r²SCAN predicts that amorphous La₂₀W₈₀ (remark: a learned potential made the glass; the alloy has partly unmixed) has a resistivity ρ at 300 K (Kubo-Greenwood) of 151 micro-ohm cm.
r²SCAN gives amorphous Zr₇₈P₂₂ (remark: a learned potential made the glass) a resistivity ρ at 300 K (Kubo-Greenwood) of 191 micro-ohm cm.
r²SCAN predicts that amorphous Zr₇₀Si₁₆Ta₁₄ (remark: a learned potential made the glass) has a resistivity ρ at 300 K (Kubo-Greenwood) of 171 micro-ohm cm.
r²SCAN predicts that amorphous Ni₄₈Zr₂₇P₂₅ (remark: a learned potential made the glass) has a resistivity ρ at 300 K (Kubo-Greenwood) of 233 micro-ohm cm.